Calculated properties

GaTa2F11 (Ibam, no. 72) / r²SCAN / energy separation ΔE to the next valence band 0.03 eV
Na3Ca3InP4 (P6_3mc, no. 186) / r²SCAN / energy separation ΔE to the next valence band 0.18 eV